1. C10H13N3O7 [P21]: HSE06 calculated least direct gap 3.88 eV, calculated band gap with spin-orbit coupling 3.88 eV
2. C16H15N3O4 [P-1]: HSE06 calculated band gap 3.26 eV
3. Ag5BiTe6 [C2/m]: r²SCAN+rVV10 resistivity times mean free path along worst axis 17.4 ×10⁻¹⁶ Ω m²
4. Co2Ni3Cu2Al7 [Amm2], -1% biaxial strain in the (010) plane: r2SCAN lattice constant a 2.820 Å, lattice constant b 4.099 Å, lattice constant c 28.36 Å, density 6.177 g/cm³, mean distance to the nearest neighbour 2.443 Å, shortest distance from Al to its first shell of neighbours 2.405 Å
5. Rh4IrPt7 [P-3m1]: r2SCAN interband ε2 (0.5 eV) 185, interband ε2 (0.75 eV) 86, interband ε2 (1 eV) 55, interband ε2 (1.25 eV) 42, interband ε2 (1.5 eV) 35, interband ε2 (2 eV) 25
6. La3YPd12 [P4/mmm]: r2SCAN unscreened plasma energy of free electrons 4.24 eV, lowest plasmon 1.06 eV, width of clear window above plasmon 0.41 eV, sunlight absorbed by an opaque piece 52 %, daylight through a 10 nm film 18 %, width of hyperbolic range 0.00 eV
7. CrV2Te6 [C2/m]: r²SCAN + SOC magnetic anisotropy constant 0.19 MJ/m³, spin magnetisation 0.26 T
8. Hf2TiS6 [C2/m], aluminum-for-titanium substitution, growth conditions most conducive to defect formation: r²SCAN+rVV10 with HSE06 band edges formation energy with Fermi level at valence band top (charge +1) 1.52 eV, formation energy with Fermi level at valence band top (charge 0) 1.25 eV, formation energy with Fermi level at valence band top (charge -1) 1.26 eV